Computed values

According to r2SCAN, AgO4Se (C2/c) (at 300 kelvin) has a median free path of the heat carriers of 19 nm, a κ-weighted median phonon speed of 2.0 km/s and a median heat-carrier lifetime of 9.2 ps.

According to r2SCAN, As2NiTi (Pnma) has a bulk resistivity times mean free path along the axis where the product is largest of 27.9 ×10⁻¹⁶ Ω m².

At the r²SCAN+rVV10 level, SrLa2MgN (P4/mmm) (remark: metallic, and in good metals electrons carry most of the heat) shows a B/G ratio of 1.76, a P-wave velocity V_P of 4.32 km/s, a v_t of 2.46 km/s, a mean sound speed of 2.73 km/s, a Debye characteristic temperature of 266 K and a theoretical minimum κ_L of 0.55 W m⁻¹ K⁻¹.

At the r²SCAN+rVV10 level, C10H10BrNO3S (P-1) shows a S quadrupolar coupling constant C_Q (absolute value) of 8.67 MHz, a S NQR frequency ν_NQR (highest line) of 4.34 MHz, a V_zz(Br) of 73.8 ×10²¹ V/m², a Br quadrupolar asymmetry parameter η_Q of 0.10, a Br quadrupolar coupling constant C_Q (absolute value) of 551 MHz and a Br NQR frequency ν_NQR (highest line) of 276 MHz.

According to r2SCAN, MgO5Sn2 (Cmcm) (at 300 kelvin) has a phonon thermal conductivity (κ_ph) of 11 W m⁻¹ K⁻¹, a κ_lat without phonon-isotope scattering of 11 W m⁻¹ K⁻¹, a lattice thermal conductivity at a grain size of 100 nm of 5.6 W m⁻¹ K⁻¹, a phonon thermal diffusivity of 4.7 mm²/s, a constant-volume heat capacity of 2.39 MJ/(m³ K) and a heat-capacity-weighted phonon–phonon linewidth in per cent of frequency of 2.3.

At the r²SCAN+rVV10 level, Cl2FGeTl (P2_1/m) shows a heat of formation of -1.42 eV per atom.

According to r2SCAN, potassium alanate (KAlH4) (Pnma) has an electron Fröhlich coupling constant of 4.23, a polaronic binding energy of a conduction electron of 205 meV, an effective mass of the electron polaron of 2.2 mₑ and an averaged LO-phonon energy E_LO of 45 meV.

According to HISS+SOC, ordered In0.5Al0.5P (I-42d) ((001) plane strained biaxially by -1.5%) has a V/N of 22.2 Å³ per atom.

According to r²SCAN+rVV10, Bi3Sc4 (I-43d) has a V/N of 24.9 Å³ per atom.

According to LDA, S2Sb (C2/m) has a V/N of 21.9 Å³ per atom.

According to r2SCAN, AuPd4Sc5 (P4/mmm) has a perceptual lightness L* of 69, a CIE 1976 a* coordinate of 9, a CIELAB yellow-blue coordinate b* of 26 and a colour coordinate C* (CIELAB) of 28.

According to r2SCAN, HgPdSm (P-62m) has an ε_2^inter(3 eV) of 13 and an ε_2^inter(5 eV) of 5.7.